Simulation summary

Crystal	Symmetry	Case	Theory	Result
AlIn2N3	Cmc21, no. 36	Fe_In center	r2SCAN with HSE06 band edges	zero-phonon line (ZPL) for electron capture at q = +1 1.52 eV
ZnCdSe2	P-4m2, no. 115	Ni_Zn center	r2SCAN+rVV10 with HSE06 band edges	zero-phonon line (ZPL) for electron capture at q = +1 1.66 eV; reorganisation energy λ for electron capture by a centre of charge +1 0.23 eV; mean energy of the phonons coupled to electron capture by a center of charge +1 20 meV; lower bound on the HR factor for electron capture at charge +1 11.7; classical activation energy for non-radiative electron capture by a centre of charge +1 2.15 eV; free-to-bound emission peak (radiative electron capture, initial q = +1) 1.42 eV